Computed values

r2SCAN run on AlCu₃Ca₂ (space group P6₃/mmc) finished: mean atomic volume = 18.1 Å3/atom
r²SCAN+U run on Ni₂Ge₃O₈ (space group C2/m), for T = 300 K finished: frequency at 50% cumulative lattice thermal conductivity = 74 cm-1, frequency at 90% cumulative lattice thermal conductivity = 180 cm-1
PBEsol+DMFT run on PtFe₂ (space group Fd3̄m), Fe_Pt[0], periodic cell with 24 atoms finished: maximum PM-phase persistent d-shell moment = 2.652 μB, largest unscreened (instantaneous) d-shell local moment = 2.855 μB
r2SCAN run on Sc₄N₃ (space group R3̄m) finished: density = 3.94 g/cc, energy relative to competing phases = 12 meV atom⁻¹, cohesion energy = 6.23 eV atom⁻¹, density of states at the Fermi level = 0.25 per eV per atom
HSE06 + SOC run on AlGa₃O₆ (space group P1̄), electron carriers finished: Seebeck coefficient α for a doping density of 1e+18/cm³ at 900 K = -486 uV/K, Seebeck coefficient α for a doping density of 1e+19/cm³ at 900 K = -291 uV/K, Seebeck coefficient α for a doping density of 1e+20/cm³ at 900 K = -120 uV/K
derived from DFT (r²SCAN) run on SnPb₂RbCs₃Si (space group Cc), start: r²SCAN finished: Eg (r2SCAN starting point of G0W0) = 1.06 eV
Boltzmann equation in r²SCAN run on NiKF₅ (space group P2₁2₁2₁), temperature: 300 finished: average κL (r2SCAN, 300 K) = 0.87 W m-1 K-1, 300 K lattice thermal conductivity (LTC) in the lowest-κ direction from r2SCAN Boltzmann transport calculations = 0.70 W m-1 K-1, lattice thermal conductivity anisotropy ratio κ_max/κ_min at 300 K (BTE, r2SCAN) = 1.70, mean relative phonon linewidth at 300 K (BTE, r2SCAN) = 3.80 %, ratio of coherence conductivity κc to total lattice thermal conductivity κL at 300 K (BTE with the r2SCAN functional) = 27.00 %
HSE06 run on Hf2Zr3N5 (space group I4/mmm), (110) surface, 9.1 Å film finished: DOS within ~0.2 eV of EF = 0.310 states/eV per atom
r2SCAN run on Pd₂SrAs₂ (space group I4/mmm) finished: bandwidth of hyperbolic dispersion = 0.00 eV, mean ε2 over 800–2500 nm (interband only, no Drude term) = 21
r2SCAN run on Tm5Ge3C (space group P63/mcm) finished: density of electronic states at εF = 0.66 per eV per atom
vdW-DF2 run on cubic iron disulphide finished: isotropic shear modulus = 100 GPa, polycrystalline Young's modulus E = 232 GPa, orientation-averaged Poisson's ratio = 0.158, single-crystal elastic constant C11 = 285 GPa, single-crystal elastic constant C12 = 27.0 GPa, single-crystal elastic constant C13 = 27.0 GPa; vs experiment: shear modulus = 132.5 GPa (pyrite), Young's modulus = 286.8 GPa (pyrite, 298 K, average value), Poisson's ratio = 0.15 (pyrite), C11 = 381.8 GPa (cubic, single crystal), C12 = 31 GPa (single crystal, ultrasonic)
r2SCAN run on AlCoTa (space group P6̄2m) finished: λ at the reflectance dip = 560 nm, dip reflectivity R_dip = 53 %